{"formula": "HfTaMnFe", "sg": "P4mm", "xc": "r2SCAN meta-GGA", "mean Bader atomic volume of hafnium [Å3]": 13.7, "mean Bader atomic volume of tantalum [Å3]": 14.8, "mean Bader atomic volume of manganese [Å3]": 15.0, "mean Bader atomic volume of iron [Å3]": 15.5}
{"formula": "monoclinic Ag3Bi8S13", "sg": "C2/m", "xc": "r²SCAN+rVV10", "mean Bader atomic volume of silver [Å3]": 19.5, "mean Bader atomic volume of bismuth [Å3]": 22.6, "mean Bader atomic volume of sulfur [Å3]": 26.0}
{"formula": "monoclinic CaVF4", "sg": "C2/c", "xc": "r²SCAN+U", "mean Bader atomic volume of calcium [Å3]": 11.4, "mean Bader atomic volume of vanadium [Å3]": 10.9, "mean Bader atomic volume of fluorine [Å3]": 13.5}
{"formula": "triclinic Bi2FeGaO6", "sg": "P1", "xc": "r²SCAN+U", "mean Bader atomic volume of bismuth [Å3]": 19.0, "mean Bader atomic volume of iron [Å3]": 8.5, "mean Bader atomic volume of gallium [Å3]": 8.0, "mean Bader atomic volume of oxygen [Å3]": 13.2}
{"formula": "La2PSe", "sg": "R-3m", "xc": "r²SCAN+rVV10", "mean Bader atomic volume of lanthanum [Å3]": 22.8, "mean Bader atomic volume of phosphorus [Å3]": 32.1, "mean Bader atomic volume of selenium [Å3]": 33.7}
{"formula": "rhombohedral AgCrTe2", "sg": "R3m", "xc": "r²SCAN+rVV10", "mean Bader atomic volume of silver [Å3]": 24.5, "mean Bader atomic volume of chromium [Å3]": 12.3, "mean Bader atomic volume of tellurium [Å3]": 33.3}
{"formula": "hexagonal La3Ni2Pt13", "sg": "P6/mmm", "xc": "r2SCAN meta-GGA", "mean Bader atomic volume of lanthanum [Å3]": 19.9, "mean Bader atomic volume of nickel [Å3]": 11.5, "mean Bader atomic volume of platinum [Å3]": 18.6}
{"formula": "tetragonal V2FeNi", "sg": "P4/mmm", "xc": "r2SCAN meta-GGA", "mean Bader atomic volume of vanadium [Å3]": 10.5, "mean Bader atomic volume of iron [Å3]": 14.3, "mean Bader atomic volume of nickel [Å3]": 14.6}
{"formula": "CuPS", "sg": "Pnma", "xc": "r2SCAN meta-GGA", "mean Bader atomic volume of copper [Å3]": 13.5, "mean Bader atomic volume of phosphorus [Å3]": 17.2, "mean Bader atomic volume of sulfur [Å3]": 21.2}
{"formula": "triclinic LiNb2Po4OCl10", "sg": "P1", "xc": "r²SCAN+rVV10", "mean Bader atomic volume of lithium [Å3]": 3.5, "mean Bader atomic volume of niobium [Å3]": 10.9, "mean Bader atomic volume of polonium [Å3]": 38.6, "mean Bader atomic volume of oxygen [Å3]": 14.1, "mean Bader atomic volume of chlorine [Å3]": 30.2}
{"formula": "rhombohedral K3Ag3HgBr8", "sg": "R-3m", "xc": "r²SCAN+rVV10", "mean Bader atomic volume of potassium [Å3]": 21.3, "mean Bader atomic volume of silver [Å3]": 20.6, "mean Bader atomic volume of mercury [Å3]": 21.6, "mean Bader atomic volume of bromine [Å3]": 36.3}
{"formula": "SrMgB12", "sg": "P4/mmm", "xc": "r2SCAN meta-GGA", "mean Bader atomic volume of strontium [Å3]": 16.5, "mean Bader atomic volume of magnesium [Å3]": 7.0, "mean Bader atomic volume of boron [Å3]": 9.9}